First-principles data

Crystal & Symmetry & Method & Result \\
\hline
Rb₂TaNbO₆ & R3m, No. 160 & r2SCANh & volume of the conventional unit cell (hexagonal axes) 401.4 Å³; number of formula units Z 3 \\
LuSi2TaO8 & I-4m2 & SG4 & volume of the conventional unit cell (Z = 2) 259.9 Å³ \\
Pb6SeTe5 & P-3m1 & PBEsol & volume of the conventional unit cell 391.0 Å³; number of formula units Z 1; volume per atom 32.58 Å³ \\
pseudobrookite-type Ti$_2$MgO$_5$ & - & r2SCAN+U & volume of the conventional unit cell (Z = 4) 364.5 Å³ \\
monoclinic PbGe$_3$Se$_2$Te$_2$ & Cm & PBEsol0 & volume of the conventional unit cell (Z = 2) 418.6 Å³ \\
tetragonal Al$_3$Co$_4$Ge & P4/mmm & r²SCAN & volume of the conventional unit cell 91.64 Å³; number of formula units Z 1; volume per atom 11.45 Å³ \\
monoclinic MgAlInO$_4$ & Cm & SevenNet-0 (machine-learned potential) & volume of the conventional unit cell (Z = 2) 161.7 Å³ \\
rhombohedral HfLi$_8$O$_6$ & R$\bar{3}$ & r²SCAN & volume of the conventional unit cell (hexagonal axes, Z = 3) 393.8 Å³ \\
monoclinic TiZrHf$_2$O$_2$ & C2/m & MACE-MPA-0 (machine-learned potential) & volume of the conventional unit cell 358.1 Å³; number of atoms in the cell 24 \\
HfTiNbN3 & P3m1 & PET-MAD-S 1.6 (machine-learned potential) & volume of the conventional unit cell 64.19 Å³; number of atoms in the cell 6; volume per atom 10.70 Å³ \\
rhombohedral SnMnCl$_6$ & R3 & rev-vdW-DF2 & volume of the conventional unit cell (hexagonal axes) 606.2 Å³; number of atoms in the cell 24 \\
Fe2NiSi & F-43m & vdW-DF & volume of the conventional unit cell (16 atoms) 190.2 Å³; volume per atom 11.88 Å³ \\